{"formula": "monoclinic Cs3TlV2Cl9", "sg": "C2/m", "xc": "HSE", "sizes of the largest moments within atomic spheres (V) [μB]": 2.38}
{"formula": "trigonal RuRh2Pd2", "sg": "P-3m1", "xc": "r²SCAN", "states at the Fermi level per eV per atom of its element (Ru 4d)": 0.91, "states at the Fermi level per eV per atom of its element (Rh 4d)": 0.98, "states at the Fermi level per eV per atom of its element (Pd 4d)": 1.04}
{"formula": "orthorhombic TiPtCu", "sg": "Cmcm", "xc": "r²SCAN", "electrons per atom (filled shells, Ti 3d)": 2.9, "band centre from the Fermi level (filled shells, Ti 3d) [eV]": -2.56, "electrons per atom (filled shells, Pt 5d)": 8.9, "band centre from the Fermi level (filled shells, Pt 5d) [eV]": -4.22, "electrons per atom (filled shells, Cu 3d)": 9.7, "band centre from the Fermi level (filled shells, Cu 3d) [eV]": -3.34}
{"formula": "hexagonal YNiAs", "sg": "P6_3/mmc", "xc": "GGA-PBEsol", "energy of formation [eV/atom]": -1.12}
{"formula": "monoclinic Ca2ZnBiAs", "sg": "P2_1/m", "xc": "r2SCAN+rVV10", "energy above hull [meV/atom]": 63, "cohesive energy [eV/atom]": 3.26, "density [g/cm³]": 5.10, "formation energy with spin-orbit coupling [eV/atom]": -0.903}
{"formula": "tetragonal germanium dioxide", "case": "Ga_Ge–As_Ge pair", "xc": "r²SCAN", "remark": "at or just beyond a band edge in HSE06", "transition level above valence band (0/-2) [eV]": 3.07}
{"formula": "monoclinic AgInTeS", "sg": "Cc", "xc": "r2SCAN+rVV10", "elastic constant (C11) [GPa]": 68.5, "elastic constant (C12) [GPa]": 34.5, "elastic constant (C13) [GPa]": 43.9, "elastic constant (C22) [GPa]": 73.2, "elastic constant (C23) [GPa]": 47.1, "elastic constant (C33) [GPa]": 60.8}
{"formula": "MgRh2Ge", "sg": "Fm-3m", "xc": "r²SCAN", "remark": "metallic, and in good metals electrons carry most of the heat", "bulk over shear modulus": 2.30, "longitudinal sound speed [km/s]": 5.64, "transverse sound speed [km/s]": 2.96, "mean sound speed [km/s]": 3.31, "Debye temperature [K]": 410, "minimum lattice thermal conductivity [W/(m K)]": 1.1}
{"formula": "tetragonal Sr5Sn3", "sg": "I4/mcm", "xc": "r2SCAN with spin–orbit coupling", "remark": "The undoped crystal's own electrons and holes change the coefficient by 10 μV/K or more up to 10²¹ per cm³ at 300 K, up to 10²¹ at 600 K and up to 10²¹ at 900 K, and the second set's often at heavier doping and lower temperature too. Those values, of which some even have their sign reversed, hang on the overlap, and on giving electrons and holes the same relaxation time. r2SCAN can close a real gap. HSE06 gives these bands no gap", "undoped Seebeck coefficient with scattering by density of states (300 K) [μV/K]": -65, "undoped Seebeck coefficient with scattering by density of states (600 K) [μV/K]": -71, "undoped Seebeck coefficient with scattering by density of states (900 K) [μV/K]": -84}
{"formula": "trigonal MnAt2", "sg": "P-3m1", "xc": "r2SCAN+rVV10", "electron mass (in the ab plane) [m_e]": 1.5, "electron mass (along c) [m_e]": 16}
{"formula": "monoclinic Bi3ScSe6", "sg": "P2_1/m", "xc": "HSE", "electronic permittivity": 12.8, "refractive index": 3.58, "birefringence": 0.273, "reflectance below the gap": 0.317, "electronic polarisability [Å³ per formula unit]": 52.1}
{"formula": "CdHfF6", "case": "(001) thin film, thickness: approx. 8 Å", "xc": "HSE", "electron affinity [eV]": 3.91}
{"formula": "cubic scandium chromite", "sg": "P2_13", "xc": "r2SCAN+U", "shear modulus [GPa]": 101, "Young's modulus [GPa]": 259, "Poisson ratio": 0.29, "density [g/cm³]": 4.46, "hydrostatic bulk modulus [GPa]": 203, "universal anisotropy index": 0.10}
{"formula": "hexagonal delafossite YCuO2", "case": "at a temperature of 600 K", "xc": "r²SCAN", "median free path (heat carriers) [nm]": 76, "median speed (heat carriers) [km/s]": 3.3, "median lifetime (heat carriers) [ps]": 18}
{"formula": "tetragonal YGa2AlN4", "sg": "I-4", "xc": "r²SCAN", "energy of formation [eV/atom]": -1.03}
{"formula": "tetragonal Tl4Ru2OCl10", "sg": "I4/mmm", "xc": "r2SCAN+rVV10 shifted to the HSE06 gap", "refractive index at 589 nm (across c)": 2.21, "refractive index at 589 nm (along c)": 2.97}